Calculated properties

According to HSE06, Ba2Co2ClF7 (P21/m) has a calculated energy band gap of 4.9 eV.